First-principles data

Y$_{6}$Fe$_{2}$Sn intermetallic in Immm, no. 71 by r²SCAN -> number of electrons in occupied 4d states per Y atom 2.1, DOS-weighted average of E − E$_{F}$ over occupied Y 4d states -1.43 eV, number of electrons in occupied 3d states per Fe atom 6.8, DOS-weighted average of E − E$_{F}$ over occupied Fe 3d states -2.23 eV, number of electrons in occupied 5s states per Sn atom 1.4, DOS-weighted average of E − E$_{F}$ over occupied Sn 5s states -7.63 eV